Formula & Symmetry & System & Theory & Median phonon mean free path for heat conduction [nm] & Median group velocity of heat-carrying phonons [km/s] & Thermal-conductivity-weighted median phonon lifetime [ps] \\
\hline
BaPtV$_{2}$O$_{8}$ & #147 & at 300 K & DFT-r2SCAN & 14 & 2.1 & 6.3 \\
La$_{2}$SnS$_{5}$ & #55 & at 600 K & DFT-r2SCAN & 6.0 & 2.3 & 2.3 \\
Ca$_{2}$HfO$_{4}$ & #61 & at 300 K & DFT-r2SCAN & 32 & 2.9 & 11 \\
MgNiGe2O6 & C2/c & at 300 K & r2SCAN+U & 55 & 3.2 & 15 \\
18H-silicon carbide & #156 & at 300 K & DFT-r2SCAN & 790 & 6.7 & 110 \\
Sr$_{2}$CoRuO$_{6}$ & #12 & at 600 K & r2SCAN+U & 2.5 & 2.9 & 1.3 \\
CuSeO$_{4}$ (copper selenate) & #62 & at 600 K & DFT-r2SCAN & 4.8 & 2.4 & 1.9 \\
Ba3Ta2MoO9 & P-3m1 & at 300 K & r2SCAN+U & 40 & 2.8 & 14 \\
VSb$_{2}$Se$_{4}$ & #12 & at 300 K & r2SCAN+rVV10 & 22 & 1.7 & 11 \\
CrB-type niobium monoboride & - & at 300 K & DFT-r2SCAN & 510 & 3.9 & 120 \\
Gd$_{3}$SbO$_{3}$ & #12 & at 300 K & DFT-r2SCAN & 22 & 2.1 & 10 \\
AgCuIn$_{2}$Se$_{4}$ & #82 & at 300 K & r2SCAN+rVV10 & 51 & 1.7 & 32 \\
chalcopyrite-type zinc tin antimonide & - & at 600 K & r2SCAN+rVV10 & 74 & 2.0 & 34 \\
δ-chromium & - & at 300 K & DFT-r2SCAN & 86 & 3.3 & 26 \\
Zn2SiTe4 & I-42m & at 300 K & r2SCAN+rVV10 & 110 & 1.8 & 52 \\
La$_{2}$MnZrS$_{6}$ & #14 & at 600 K & DFT-r2SCAN & 9.6 & 2.3 & 3.5 \\
GeAsP & #4 & at 600 K & r2SCAN+rVV10 & 93 & 2.6 & 30 \\
Fe$_{2}$V(PO$_{4}$)$_{3}$ & #15 & at 300 K & r2SCAN+U & 4.6 & 2.8 & 1.8 \\
BaSi2O5 & Pnma & at 600 K & DFT-r2SCAN & 1.3 & 2.4 & 0.67 \\
In$_{2}$SnO$_{5}$ & #63 & at 600 K & DFT-r2SCAN & 24 & 3.0 & 6.3 \\
Tb$_{2}$Sn$_{2}$O$_{7}$ (terbium stannate) & #227 & at 300 K & DFT-r2SCAN & 39 & 3.3 & 10 \\
Mg5MnSb4 & P3m1 & at 300 K & r2SCAN+rVV10 & 9.4 & 2.1 & 4.6 \\
Ba$_{2}$ZrTe$_{2}$S$_{2}$ & #139 & at 600 K & r2SCAN+rVV10 & 5.0 & 2.2 & 3.2 \\
Ba$_{4}$ZrAs$_{4}$ & #137 & at 300 K & r2SCAN+rVV10 & 30 & 1.7 & 14 \\